DFT results

r2SCAN run on Fe-Ga compound Fe7Ga (I4/mmm) finished: magnetic moment = 17.85 μB/formula unit
r²SCAN+rVV10 run on chromium technetium iodide CrTcI6 (P4_2/m) finished: magnetic moment = 1.00 μB/formula unit